Crystal	Symmetry	Method	m_spin(Ti) [Bohr magnetons]	m_spin(Fe) [Bohr magnetons]
TiFe	Pm-3m	PBE+D3	0.00	0.00